Within r2SCAN, ZnPt9Mo2 (space group P4/mmm, No. 123) is found to have a hull distance of 58 meV/atom, an atomization energy per atom of 5.61 eV per atom, a DOS(EF) of 0.73 per eV per atom, a band value of the electronic specific heat coefficient of 20.6 mJ/(mol K²), a mass density of 18.37 g cm⁻³ and a heat of formation with spin-orbit effects included of -0.273 eV per atom.